DFT results

## Cs₄GaAlBi₄ [No. 62]
r2SCAN results
unit cell volume: 1837 Å³
number of atoms in the cell: 40

## Pb₂Bi₂O₇ [No. 46]
r2SCAN results
cell volume V (44 atoms): 692.6 Å³

## NiAlAsSe [No. 156]
r2SCAN+rVV10 results
unit cell volume: 150.3 Å³
number of formula units Z: 2

## Ca₄Fe₉O₁₇ [No. 1]
r2SCAN+U results
conventional cell volume (Z = 1): 355.8 Å³
volume per atom: 11.86 Å³

## Ba3Mg3Pd3ZnCd2 [Cm]
MACE-MPA-0 (machine-learned potential) results
cell volume: 684.3 Å³
number of atoms in the cell: 24
volume per atom: 28.51 Å³

## 1T-PdSe2 [P-3m1]
LDA results
unit cell volume: 56.25 Å³
number of atoms in the cell: 3
volume per atom: 18.75 Å³

## Ti₃Sn [No. 221]
HSE06 results
conventional cell volume (4 atoms): 71.28 Å³

## Ti₂NbSb [No. 123]
r2SCAN+SOC results
unit cell volume: 72.40 Å³
number of atoms in the cell: 4
volume per atom: 18.10 Å³

## PbMoO₅ [No. 15]
r2SCAN+U results
unit-cell volume: 490.3 Å³
number of formula units Z: 4

## RuRh₃Pt₄ [No. 123]
r2SCAN results
cell volume (Z = 1): 118.0 Å³

## CsAcSeTe [No. 160]
optB88-vdW results
volume of the conventional unit cell (hexagonal axes, Z = 3): 503.2 Å³

## MgRhPdZn [No. 216]
PET-MAD-S 1.6 (machine-learned potential) results
conventional cell volume: 227.1 Å³
number of atoms in the cell: 16

## Li₂TiN₂ [No. 122]
r2SCAN+rVV10 results
volume of the unit cell: 209.6 Å³
number of formula units Z: 4
volume per atom: 10.48 Å³

## Mg2Ga [I4/mmm]
r2SCAN results
cell volume V (Z = 2): 120.7 Å³

## YNiIn₅ [No. 123]
PBEsol results
conventional cell volume: 152.2 Å³
number of formula units Z: 1

## C15 YAl₂
HSE06 results
unit-cell volume (24 atoms): 486.3 Å³

## W₃Rh₅ [No. 65]
r2SCAN results
volume of the unit cell (16 atoms): 230.1 Å³

## Pb₂Sn₂SeS₂Te [No. 8]
r2SCAN+rVV10 results
cell volume V: 446.6 Å³
number of atoms in the cell: 16
volume per atom: 27.91 Å³

## Ga₈Se₅S₃ [No. 156]
PBEsol+D3(BJ) results
cell volume: 354.8 Å³
number of formula units Z: 1

## Co5Pd3SiGe3 [P3m1]
MACE-MPA-0 (machine-learned potential) results
unit cell volume (12 atoms): 157.5 Å³
volume per atom: 13.13 Å³

## fcc Ar
r2SCAN+D4+SOC results
volume of the conventional unit cell (4 atoms): 150.3 Å³

## Zn(OH)Cl [No. 61]
r2SCAN results
volume of the unit cell (Z = 8): 435.8 Å³

## La₃Te₂S [No. 164]
PET-OMat-S (machine-learned potential) results
unit-cell volume (Z = 1): 185.8 Å³

## LiTaNb₂O₈ [No. 2]
PBEsol results
volume of the unit cell: 546.6 Å³
number of atoms in the cell: 48